Simulation summary

Formula & Space group & Method & Mean ε2 over 800–2500 nm (interband only, no Drude term) \\
\hline
Y2Pd4Pt2B & I4/mmm & r2SCAN & 33 \\
Pd6Si & Cmcm & r2SCAN & 49 \\
Ba2Se & P-3m1 & r2SCAN+rVV10 & 7.9 \\
SrPt2Au4 & I4/mmm & r2SCAN & 35 \\
Sc5CN4 & I4/m & r2SCAN & 7.2 \\
ScNi2B2 & C2/c & r2SCAN & 29 \\
WMo3B4 & Imm2 & r2SCAN & 53 \\
Sc4Al3Si & Pmm2 & r2SCAN & 27 \\
AgAu4Zn & C2/m & r2SCAN & 23 \\
NbW4Mo3 & Pmmm & r2SCAN & 29 \\
NbNi2Te2Se & P21/m & r2SCAN+rVV10 & 14 \\
Zr6MoRh & I4/mmm & r2SCAN & 50 \\
LaNiRhSi2 & I-4m2 & r2SCAN & 28 \\
Ba2SbAs2 & P4/mbm & r2SCAN+rVV10 & 21 \\
Ag9Zn2Ga & P4/mmm & r2SCAN & 26 \\
TiRuRh2 & P4/mmm & r2SCAN & 47 \\
Pd3Ag2Au & P2_1/m & r2SCAN & 28 \\
ScTa2C3 & Immm & r2SCAN & 13 \\
Zr4InSnN2 & P-6m2 & r2SCAN & 34 \\
Ca3Pt8In & R3m & r2SCAN & 41 \\
Tm4B3C4 & P-1 & r2SCAN & 8.0 \\
Ba4SrInAl5 & P-6m2 & r2SCAN & 27 \\
Ti4InGeC2 & P-6m2 & r2SCAN & 30 \\
Ti2Co3Ni & R-3m & r2SCAN & 56 \\